Calculated properties

Compound & Space group & Method & Remark & Result \\
\hline
monoclinic Cs4AuHCl2 & P2/m & DFT (r2SCAN) & - & volume of the conventional unit cell 340.0 Å³; number of formula units Z 1 \\
tetragonal LaPbO2Cl & I4mm & SevenNet-l3i5 (machine-learned potential) & - & volume of the conventional unit cell (10 atoms) 224.0 Å³ \\
monoclinic Cr12B3As2P4 & Pm & DFT-PBE & - & volume of the conventional unit cell (21 atoms) 245.1 Å³ \\
monoclinic MnSbSe2I & C2/m & DFT-PBE & - & volume of the conventional unit cell (20 atoms) 555.0 Å³ \\
Sc2C & P-3m1 & r²SCAN+rVV10 & - & volume of the conventional unit cell 53.66 Å³; number of atoms in the cell 3 \\
Pd6AlSb & Amm2 & DFT (r2SCAN) & - & volume of the conventional unit cell 736.7 Å³; number of atoms in the cell 48; volume per atom 15.35 Å³ \\
tetragonal BaSrPb2O6 & P4/mmm & DFT-PBE & - & volume of the conventional unit cell (10 atoms) 161.7 Å³ \\
monoclinic Ga2Al2N3As & Pm & DFT (r2SCAN) & - & volume of the conventional unit cell (8 atoms) 106.0 Å³ \\
cubic Y2O3 & Ia-3 & hybrid DFT (HSE06) & - & volume of the conventional unit cell 1187 Å³; number of atoms in the cell 80 \\
tetragonal ScNiRu2B & P4/mmm & DFT (r2SCAN) & - & volume of the conventional unit cell 64.75 Å³; number of formula units Z 1 \\
MgCl4 & R-3m & r²SCAN+rVV10 & - & volume of the conventional unit cell (hexagonal axes) 384.0 Å³; number of atoms in the cell 15 \\
rhombohedral LiOH & R3m & SevenNet-l3i5 (machine-learned potential) & - & volume of the conventional unit cell (hexagonal axes) 73.77 Å³; number of atoms in the cell 9 \\
tetragonal HfWO5 & I4mm & PET-MAD-S 1.6 (machine-learned potential) & - & volume of the conventional unit cell 267.1 Å³; number of formula units Z 2 \\
tetragonal Ni8Ga & I4/mmm & hybrid DFT (HSE06) & doubtful & volume of the conventional unit cell 204.4 Å³; number of formula units Z 2; volume per atom 11.35 Å³ \\
rhombohedral Rh3Si2Se2 & R-3m & SevenNet-l3i5 (machine-learned potential) & - & volume of the conventional unit cell (hexagonal axes, 21 atoms) 324.7 Å³ \\
monoclinic InCu7O4 & P2/m & DFT-PBE & - & volume of the conventional unit cell 176.8 Å³; number of formula units Z 1 \\
monoclinic Tl3PmDy2Se6 & C2/m & r²SCAN+rVV10 & - & volume of the conventional unit cell (24 atoms) 693.6 Å³; volume per atom 28.90 Å³ \\
tetragonal BiOCl & P4/nmm & r²SCAN+D3(BJ) & - & volume of the conventional unit cell 111.0 Å³; number of formula units Z 2 \\
monoclinic PbCd3TeSSe2 & Cm & MACE-MPA-0 (machine-learned potential) & - & volume of the conventional unit cell (Z = 2) 516.9 Å³ \\
Ta2Nb2VC5 & R3m & DFT-PBEsol & - & volume of the conventional unit cell (hexagonal axes, Z = 3) 316.9 Å³ \\
monoclinic Cd2HgZnS4 & Cm & Stillinger-Weber (force field) & - & volume of the conventional unit cell 754.6 Å³; number of atoms in the cell 32; volume per atom 23.58 Å³ \\
cubic TaFeCoSi & F-43m & DFT (r2SCAN) & - & volume of the conventional unit cell (Z = 4) 198.0 Å³; volume per atom 12.37 Å³ \\
tetragonal Sc4GaS3 & I4/mmm & r²SCAN+rVV10 & - & volume of the conventional unit cell 293.8 Å³; number of atoms in the cell 16 \\
MnZr(BO3)2 & R-3 & r²SCAN+U & - & volume of the conventional unit cell (hexagonal axes, 30 atoms) 312.6 Å³ \\